Computed values

Compound; Symmetry; Theory; Result
Hf3ZnIn2; P4/mmm; DFT (r2SCAN); "unit cell volume 120.7 Å³; number of formula units Z 1"
Hf3Ti3C4; P3m1; PET-OMAD-S (machine-learned potential); "unit cell volume 136.4 Å³; number of formula units Z 1"
CdO; Fm-3m; MS2; unit cell volume (Z = 4) 103.6 Å³
Mg4AuTl; I422; DFT (PBEsol); "unit cell volume 264.1 Å³; number of atoms in the cell 12"
Ga3N2As; I-4m2; DFT (LDA); "unit cell volume 170.1 Å³; number of formula units Z 2"
Cd4SnSb; P4/mmm; DFT (PBEsol); "unit cell volume 160.3 Å³; number of atoms in the cell 6"
ordered Hg0.5Cd0.5S0.5Te0.5; R3m; DFT (PBEsol); unit cell volume (hexagonal axes, 12 atoms) 353.1 Å³
Si3C2Sn; Cmc21; DFT (LDA); "unit cell volume 326.9 Å³; number of formula units Z 4"
LuAl(BO3)2; R-3; DFT (r2SCAN); "unit cell volume (hexagonal axes) 284.4 Å³; number of atoms in the cell 30"
SrPd2SiP; I4mm; DFT (PBEsol); "unit cell volume (Z = 2) 175.0 Å³; volume per atom 17.50 Å³"
CrFeBSb; Pmn21; DFT (PBE); "unit cell volume 110.1 Å³; number of atoms in the cell 8"
Ti4C2SnPb; P2/m; r2SCAN+SOC; "unit cell volume (Z = 1) 122.9 Å³; volume per atom 15.37 Å³"
PtAu3B4; C222; DFT (PBEsol); "unit cell volume 225.1 Å³; number of atoms in the cell 16"
NaLa(CO3)2; Pmc21; DFT (PBE); "unit cell volume 296.6 Å³; number of formula units Z 2; volume per atom 14.83 Å³"
Bi2RuTiO6; R-3; PET-OMat-S (machine-learned potential); "unit cell volume (hexagonal axes, Z = 3) 370.4 Å³; volume per atom 12.35 Å³"
KSmS2; R-3m; r2SCAN+rVV10; "unit cell volume (hexagonal axes) 319.4 Å³; number of atoms in the cell 12"
K2Sr2Mg5TiSnSb6TeO30; P3; DFT (r2SCAN); "unit cell volume 628.3 Å³; number of atoms in the cell 48"
AgSi3As5; P21/c; r2SCAN+rVV10; "unit cell volume 1612 Å³; number of formula units Z 8"
Be15Ge16SbP32; P-4; hybrid DFT (HSE06); "unit cell volume 1137 Å³; number of formula units Z 1"
Y3Ir2AgIn3; P-62m; DFT (PBEsol); unit cell volume (9 atoms) 189.6 Å³
Pt2SbTe; Pmmn; DFT (r2SCAN); "unit cell volume 172.1 Å³; number of formula units Z 2"
Ba2GaSe3; C2; DFT (r2SCAN); "unit cell volume 852.2 Å³; number of atoms in the cell 24"
antiperovskite Er3InN; -; MACE-MPA-0 (machine-learned potential); "unit cell volume 108.7 Å³; number of atoms in the cell 5; volume per atom 21.74 Å³"
Ni8Si; I4/mmm; DFT (r2SCAN); unit cell volume (18 atoms) 187.7 Å³